Crystal, Space group, Method, Result
orthorhombic Cu2Ag2Au3, Cmmm, r²SCAN, mean Bader basin volume (Cu) 11.0 Å³; mean Bader basin volume (Ag) 17.6 Å³; mean Bader basin volume (Au) 18.3 Å³
tetragonal EuMnBi2, I4/mmm, r2SCAN+rVV10, mean Bader basin volume (Eu) 21.9 Å³; mean Bader basin volume (Mn) 17.2 Å³; mean Bader basin volume (Bi) 37.0 Å³
triclinic PdAu3Zn, P-1, r²SCAN, mean Bader basin volume (Pd) 15.8 Å³; mean Bader basin volume (Au) 18.1 Å³; mean Bader basin volume (Zn) 11.3 Å³
Sr5Ir2Ga5, C2/m, r²SCAN, mean Bader basin volume (Sr) 21.2 Å³; mean Bader basin volume (Ir) 32.2 Å³; mean Bader basin volume (Ga) 32.2 Å³
cubic Na2MgIn, F-43m, r²SCAN, mean Bader basin volume (Na) 10.7 Å³; mean Bader basin volume (Mg) 18.0 Å³; mean Bader basin volume (In) 61.9 Å³
cubic Ca2AuAs, Fm-3m, r²SCAN, mean Bader basin volume (Ca) 13.9 Å³; mean Bader basin volume (Au) 32.2 Å³; mean Bader basin volume (As) 34.3 Å³
monoclinic NiGeSe3, C2/m, r2SCAN+rVV10, mean Bader basin volume (Ni) 14.4 Å³; mean Bader basin volume (Ge) 15.5 Å³; mean Bader basin volume (Se) 28.8 Å³
Ta2NiPd9, P4/mmm, r²SCAN, mean Bader basin volume (Ta) 12.8 Å³; mean Bader basin volume (Ni) 12.0 Å³; mean Bader basin volume (Pd) 15.7 Å³